Rb2BiF5 (space group Pnma) by r2SCAN -> distance to the convex hull 0.0 meV/atom, cohesive energy of the solid 3.85 eV per atom, ρ 5.31 g/cc, DFT+SOC formation energy -2.752 eV per atom